1. LaFeSi (#129): r2SCAN formation energy from the elements -0.48 eV atom⁻¹
2. (110) Ti₃VFe₄ surface (#123), d_slab = 8.2 Å: PBEsol density of states within about 0.2 eV of the Fermi energy 0.861 states/eV per atom, spin polarization near the Fermi level -5.79 %
3. RbTlSiSe₂S (#12): r2SCAN+rVV10 distance between the nearest silicon and sulfur atoms 2.19 angstrom, distance between the nearest silicon and selenium atoms 2.22 angstrom, distance between the nearest thallium and selenium atoms 3.03 angstrom, distance between the nearest rubidium and selenium atoms 3.45 angstrom
4. Al₆As₅Sb (#21): r2SCAN V/N 23.9 Å³ per atom
5. BaCaCuAl (#160): r2SCAN+rVV10 site-resolved magnetic moment (Ba) 0.10 μ_B
6. GdBrF (#186): r2SCAN+rVV10 (remark: the magnetic order is undecided) net magnetic moment μ 2.67 Bohr magnetons per atom
7. Cs₂SiSeS₂ (#12): r2SCAN+rVV10 V/N 33.6 Å³ per atom
8. PmBiO4 (C2/c): HSE06 (remark: 4f levels left out) theoretical E_gap 2.28 eV
9. Ca₄RhAg₂ (#166): r2SCAN mean imaginary part of the interband dielectric function from 800 to 2500 nm 42
10. Au₃Zn (R2): r2SCAN L* value 86, colour parameter a* 7, b* (CIELAB color) 8, CIELAB chroma C* 11
11. single-layer ZrSe₂/Ca₂N interface: r2SCAN+rVV10 with HSE06 band edges (remark: this method failed a lab check: a barrier's change between two contacts, against spectra) Ec − EF at the interface 0.143 eV, EF − Ev at the interface 0.900 eV
12. zinc-blende InP, migration of the oxygen interstitial, neutral: r2SCAN 3D migration barrier 2.27 eV
13. Cu₂ZnSiSeS₃ (#8), conduction electrons: r2SCAN+SOC maximum S²σ/τ at room temperature for abs(S) ≥ 100 μV/K 1.9 ×10¹⁰ W/(m K² s), maximum S²σ/τ at 600 K for abs(S) ≥ 100 μV/K 7.6 ×10¹⁰ W/(m K² s)
14. GaSiAsS (P3m1): r2SCAN+rVV10 hole effective mass mh* in the (001) plane 1.9 mₑ, hole mass parallel to the c-axis 0.17 mₑ
15. PBr₅ (#57): r2SCAN+rVV10 energy above hull (E_hull) 0.0 meV atom⁻¹, cohesive energy of the solid 2.17 eV atom⁻¹, mass per unit volume 3.65 g cm⁻³ [experiment: density 3.61 g/cm³ (orthorhombic, 298 K)]
16. Ta₂NbIr (#225): r2SCAN incompressibility 249 GPa